Calculated properties

Formula	Space group	Functional	Remark	Total magnetic moment [μB/formula unit]
CoPS3	C2/m	AM05	it relaxed far from the starting structure	0.00
CsKCrF$_{6}$	F$\bar{4}$3m, No. 216	DFT (LDA)	another spin order may be lower	2.00
CsYCd2Te4	C2/m	r2SCAN+rVV10	-	0.00
Co3Ni3Sn2	R3m	DFT (r2SCAN)	another spin order may be lower	5.33
FePtNi	P3m1	DFT (LDA)	another spin order may be lower	3.68
ThW$_{2}$O$_{8}$	P422, No. 89	DFT (r2SCAN)	-	0.00
Ni$_{3}$Ga$_{2}$Al	P$\bar{6}$m2, No. 187	DFT (r2SCAN)	-	0.00
GaTa4Se8	F-43m	DFT (r2SCAN)	-	0.00
V$_{2}$Al$_{5}$Fe	Cmmm, No. 65	DFT (r2SCAN)	another spin order may be lower	5.04
Pr$_{3}$CoO$_{6}$	Cmc2$_{1}$, No. 36	r2SCAN+U	4f moments left out	4.0
PtGa4	P4/mmm	DFT (r2SCAN)	-	0.00
defect chalcopyrite ZnGa2S4	I-4	hybrid DFT (HSE06)	-	0.00
CoPd$_{2}$	Immm, No. 71	DFT (LDA)	-	2.59
Ba6Sr3Pb3Cu6Sn6Sb2S32	R3	hybrid DFT (HSE06)	-	0.00
CoN	P4$_{2}$/mmc, No. 131	DFT (r2SCAN)	-	2.0
delafossite CuFeO$_{2}$	R$\bar{3}$m, No. 166	SCAN	other calculations of this phase find no net moment	5.00
TiAu$_{2}$In	P4/mmm, No. 123	DFT (r2SCAN)	another spin order may be lower	0.93
SrMn$_{2}$P$_{2}$	P$\bar{3}$m1, No. 164	MS0	other calculations of this phase find no net moment	6.41
La$_{5}$RuPb$_{3}$	P6$_{3}$/mcm, No. 193	DFT (r2SCAN)	-	0.00
ZrTiW$_{4}$	F$\bar{4}$3m, No. 216	DFT (r2SCAN)	-	0.00
D022 VPt3	I4/mmm	DFT (r2SCAN)	-	0.00
CrZnTe2	R-3m	DFT (PBEsol)	not the ground state	3.38
Fe$_{4}$CoNi$_{3}$	I4/mmm, No. 139	DFT (r2SCAN)	another spin order may be lower	14.48
ZnIn$_{2}$SiAs$_{4}$	I$\bar{4}$, No. 82	hybrid DFT (HSE06)	-	0.00
Zr$_{2}$Pd$_{2}$In	P4/mbm, No. 127	DFT (r2SCAN)	-	0.00
YPtAs	P6$_{3}$/mmc, No. 194	DFT (PBE)	-	0.00
Ba2ScZrO6	Fm-3m	DFT (r2SCAN)	-	1.0
Mo3Ir	Pm-3n	DFT (r2SCAN)	-	0.00
CsSmGeS$_{4}$	P2$_{1}$2$_{1}$2$_{1}$, No. 19	DFT (r2SCAN)	4f moments left out	0.00
CrSnSbO$_{6}$	P4$_{2}$nm, No. 102	r2SCAN+U	-	0.00
Cu$_{5}$ZnSi	P4/mmm, No. 123	DFT (r2SCAN)	-	0.00
chalcopyrite BeCN2	I-42d	rev-vdW-DF2	-	0.00